When tetragonal Al2Se4Sr in I-4 is calculated with DFT-PBE, the conventional cell volume is 398.2 Å³ and the number of formula units Z is 2.